{"compound": "FeIr3PtNi3", "space_group": "P-4m2", "method": "DFT (PBE)", "cell volume V (8 atoms) [Å³]": 104.1}
{"compound": "Ni4Fe3MgSb4", "space_group": "P-43m, no. 215", "method": "r2SCAN meta-GGA", "volume of the conventional unit cell (Z = 1) [Å³]": 203.0}
{"compound": "Al6S7", "space_group": "P21/m, no. 11", "method": "r2SCAN meta-GGA", "unit cell volume (26 atoms) [Å³]": 482.3}
{"compound": "CsBiMo2O8", "space_group": "P-3m1", "method": "DFT-LDA", "cell volume V [Å³]": 240.5, "number of formula units Z": 1}
{"compound": "CsRbHgGe", "space_group": "Ama2", "method": "r2SCAN+rVV10", "cell volume [Å³]": 608.0, "number of formula units Z": 4, "volume per atom [Å³]": 38.00}
{"compound": "ZnRh2Nb", "space_group": "P4/mmm, no. 123", "method": "r2SCAN+SOC", "unit cell volume (Z = 1) [Å³]": 58.13, "volume per atom [Å³]": 14.53}
{"compound": "InGaAsBi", "space_group": "Pmm2, no. 25", "method": "PET-OMAD-S (machine-learned potential)", "unit-cell volume (4 atoms) [Å³]": 119.2, "volume per atom [Å³]": 29.80}
{"compound": "PdPt5", "space_group": "P4/mmm, no. 123", "method": "MS1", "volume of the unit cell [Å³]": 88.36, "number of formula units Z": 1}
{"compound": "Cs2KGaF6", "space_group": "Fm-3m", "method": "DFT (PBE)", "conventional cell volume [Å³]": 770.4, "number of formula units Z": 4}
{"compound": "C", "space_group": "Cmcm", "method": "DFT-LDA", "unit-cell volume [Å³]": 143.8, "number of atoms in the cell": 24}
{"compound": "B6P", "space_group": "R-3m, no. 166", "method": "PBE+D3", "unit cell volume (hexagonal axes) [Å³]": 373.9, "number of formula units Z": 6}
{"compound": "KCoCl3", "space_group": "P63/mmc", "method": "MACE-MPA-0 (machine-learned potential)", "volume of the unit cell [Å³]": 252.8, "number of atoms in the cell": 10, "volume per atom [Å³]": 25.28}
{"compound": "LaSbO4", "space_group": "Cmc21", "method": "r2SCAN meta-GGA", "unit cell volume (24 atoms) [Å³]": 327.2}
{"compound": "ordered BeZn2STe0.5Se1.5", "space_group": "C2, no. 5", "method": "DFT (PBEsol)", "unit-cell volume [Å³]": 485.1, "number of atoms in the cell": 24, "volume per atom [Å³]": 20.21}
{"compound": "Pt4GeSi3", "space_group": "P21, no. 4", "method": "r2SCAN meta-GGA", "volume of the conventional unit cell [Å³]": 247.8, "number of formula units Z": 2}
{"compound": "MnCrTe2", "space_group": "R3m, no. 160", "method": "PET-OMat-S (machine-learned potential)", "unit-cell volume (hexagonal axes, 12 atoms) [Å³]": 365.5}
{"compound": "Pt6TiSi4", "space_group": "P-6m2, no. 187", "method": "PET-OMat-S (machine-learned potential)", "unit cell volume (11 atoms) [Å³]": 168.4, "volume per atom [Å³]": 15.31}
{"compound": "Sb4Se3Te3", "space_group": "C2", "method": "PET-OMAD-S (machine-learned potential)", "unit cell volume [Å³]": 583.5, "number of formula units Z": 2}
{"compound": "PdCoSrBaN", "space_group": "Imma, no. 74", "method": "DFT (PBEsol)", "unit cell volume (Z = 4) [Å³]": 415.5, "volume per atom [Å³]": 20.78}
{"compound": "ordered GaAs0.875Sb0.125", "space_group": "R3, no. 146", "method": "r2SCAN meta-GGA", "cell volume (hexagonal axes) [Å³]": 1043, "number of atoms in the cell": 48}
{"compound": "Ni3Au3Fe2", "space_group": "Pmmm, no. 47", "method": "PET-OMat-S (machine-learned potential)", "unit cell volume (Z = 1) [Å³]": 111.2}
{"compound": "ordered K1.75Na0.25Sn2O3", "space_group": "R32, no. 155", "method": "HSE06 hybrid DFT", "unit cell volume (hexagonal axes, 84 atoms) [Å³]": 1775}
{"compound": "ordered In0.2Al0.8As0.4Sb0.6", "space_group": "Cm, no. 8", "method": "DFT (PBEsol)", "unit cell volume [Å³]": 553.6, "number of atoms in the cell": 20}
{"compound": "MoSi2O7", "space_group": "Cc", "method": "r2SCAN+U", "unit cell volume (Z = 4) [Å³]": 586.4, "volume per atom [Å³]": 14.66}
{"compound": "CuNi5Co", "space_group": "Cm, no. 8", "method": "r2SCAN meta-GGA", "conventional cell volume (Z = 2) [Å³]": 149.2}
{"compound": "ZnNiY2", "space_group": "Amm2, no. 38", "method": "r2SCAN meta-GGA", "volume of the conventional unit cell (Z = 2) [Å³]": 174.1}
{"compound": "KHg2", "space_group": "Imma", "method": "SevenNet-0 (machine-learned potential)", "unit cell volume (Z = 4) [Å³]": 413.0, "volume per atom [Å³]": 34.41}
{"compound": "LaCa4B3O10", "space_group": "Cm, no. 8", "method": "MACE-MPA-0 (machine-learned potential)", "cell volume V (36 atoms) [Å³]": 477.6}
{"compound": "Ta4Mg2Se3S5", "space_group": "Pm, no. 6", "method": "PET-MAD-S 1.6+D3(BJ) (machine-learned potential)", "unit cell volume [Å³]": 263.1, "number of formula units Z": 1}
{"compound": "Sn2Cs2Cl3Br3", "space_group": "P4mm, no. 99", "method": "SevenNet-l3i5 (machine-learned potential)", "conventional cell volume [Å³]": 382.8, "number of formula units Z": 1, "volume per atom [Å³]": 38.28}
{"compound": "Cu2Ag3KS3", "space_group": "P63/mcm, no. 193", "method": "r2SCAN+rVV10", "conventional cell volume [Å³]": 351.2, "number of formula units Z": 2}
{"compound": "AuSbO2", "space_group": "C2/m, no. 12", "method": "SevenNet-l3i5 (machine-learned potential)", "cell volume V [Å³]": 286.0, "number of atoms in the cell": 16}